{"formula": "ZnS", "case": "interstitial cobalt diffusion, zinc-blende, 2+ charge state, unpaired electrons: 3", "xc": "r2SCAN", "remark": "this method missed its lab check", "activation energy for 3D migration [eV]": 0.67}
{"formula": "TiN", "sg": "Fm-3m", "case": "diffusion of the Cr(Ti)-V(Ti) complex, rock-salt", "xc": "r2SCAN", "remark": "The lowest form has the vacancy as far from the guest as the definition allows, so they may repel, and be kept together only by the definition", "migration barrier for 3D diffusion [eV]": 3.77, "highest TS energy among impurity hops [eV]": 3.00}
{"formula": "Li4TaNb3O12", "sg": "R3", "case": "vacancy-mediated lithium self-diffusion, ion charge: 1, path: the easiest", "xc": "r²SCAN on a learned potential's paths", "migration barrier Em [eV]": 1.29}
{"formula": "ZnTe", "case": "interstitial aluminum diffusion, zinc-blende, 1+ charge state", "xc": "RPA+ on HSE06's orbitals", "remark": "this method missed its lab check", "activation energy for 3D migration [eV]": 0.98}
{"formula": "Si", "sg": "Fd-3m", "case": "interstitial manganese diffusion, diamond-cubic, neutral charge state, unpaired electrons: 3", "xc": "HSE06", "remark": "The lowest form's or the saddle's largest moves, in the smaller cell and then in HSE06, add up to over 0.8 Å, so HSE06's value is less sure", "migration barrier for 3D diffusion [eV]": 0.64}
{"formula": "GaP", "sg": "F-43m", "case": "diffusion of the N(P)-V(P) complex, zinc-blende, 1- charge state", "xc": "HSE06", "migration barrier for 3D diffusion [eV]": 2.38, "highest TS energy among impurity hops [eV]": 2.33}
{"formula": "Ga2O3", "case": "Br migration by the interstitial mechanism, β-phase, charge +1", "xc": "HSE06", "remark": "this method missed its lab check", "diffusion barrier along [0 1 0] [eV]": 0.20}
{"formula": "NaH", "case": "Na migration by the vacancy mechanism, rock-salt, charge -1", "xc": "RPA+ on r²SCAN's orbitals", "E_mig for a single NN jump of 3.39 Å [eV]": 0.48}
{"formula": "CoSi2", "sg": "Fm-3m", "case": "diffusion of the Cu(Co)-V(Co) complex, fluorite-type", "xc": "r2SCAN", "migration barrier for 3D diffusion [eV]": 2.65, "highest TS energy among impurity hops [eV]": 2.65}
{"formula": "SrTiO3", "case": "Ca migration by the interstitial mechanism, tetragonal, charge +2", "xc": "HSE06", "remark": "this method missed its lab check", "activation energy for 3D migration [eV]": 1.32}
{"formula": "rock-salt CaSe", "sg": "Fm-3m", "case": "Ca migration by the interstitial mechanism, charge: 2, path: the easiest", "xc": "r²SCAN+rVV10 on a learned potential's paths", "migration barrier Em [eV]": 0.93}
{"formula": "SiC", "case": "H migration by the interstitial mechanism, 4H, charge +1", "xc": "RPA+ on r²SCAN's orbitals", "remark": "this method missed its lab check", "diffusion barrier in the (0 0 1) plane [eV]": 0.59}
{"formula": "BAs", "case": "interstitial hafnium diffusion, zinc-blende, 2+ charge state", "xc": "r2SCAN", "remark": "this method missed its lab check", "activation energy for 3D migration [eV]": 2.40}
{"formula": "BN", "case": "interstitial silver diffusion, hexagonal, neutral charge state, unpaired electrons: 1", "xc": "HSE06", "remark": "this method missed its lab check", "diffusion barrier in the (0 0 1) plane [eV]": 0.07}
{"formula": "Y3Al5O12", "sg": "Ia-3d", "case": "interstitial nickel diffusion, garnet, neutral charge state", "xc": "r2SCAN", "migration barrier for 3D diffusion [eV]": 0.64}
{"formula": "Si2N2O", "sg": "Cmc21", "case": "interstitial indium diffusion, orthorhombic, 1+ charge state", "xc": "HSE06", "migration energy barrier along the [0 0 1] direction [eV]": 0.82}
{"formula": "TiO2", "case": "interstitial arsenic diffusion, anatase, 5+ charge state", "xc": "RPA+ on r²SCAN's orbitals", "remark": "this method missed its lab check", "activation energy for 3D migration [eV]": 1.78}
{"formula": "GeO2", "case": "interstitial sodium diffusion, rutile, 1+ charge state", "xc": "RPA+ on r²SCAN's orbitals", "remark": "this method missed its lab check", "diffusion barrier along [0 0 1] [eV]": 0.22}
{"formula": "SiGe", "case": "interstitial helium diffusion, ordered zinc-blende, neutral charge state", "xc": "HSE06", "activation energy for 3D migration [eV]": 0.70}
{"formula": "ZrO2", "case": "interstitial molybdenum diffusion, monoclinic, 2+ charge state, unpaired electrons: 2", "xc": "r2SCAN", "remark": "In HSE06 the form with 0 unpaired electrons is 0.13 eV lower, and its own barrier is 3.35 eV; this method missed its lab check", "diffusion barrier along [1 0 1] [eV]": 2.56}
{"formula": "Mg2C3", "sg": "C2/m", "case": "interstitial magnesium diffusion, ion charge: 2, path: the easiest", "xc": "HSE06 on a learned potential's paths", "migration barrier Em [eV]": 0.44}
{"formula": "KRaGdWO6", "sg": "F-43m", "case": "O migration by the vacancy mechanism, charge: -2, path: the easiest", "xc": "r²SCAN on a learned potential's paths", "migration barrier Em [eV]": 1.46}
{"formula": "CdCl2-type NiCl2", "case": "vacancy-mediated chlorine self-diffusion, ion charge: -1, path: the easiest", "xc": "HSE06 on a learned potential's paths", "migration barrier Em [eV]": 1.13}
{"formula": "Gd2Ti2O7 pyrochlore", "case": "vacancy-mediated oxygen self-diffusion, ion charge: -2, path: the easiest", "xc": "r²SCAN on a learned potential's paths", "migration barrier Em [eV]": 0.47}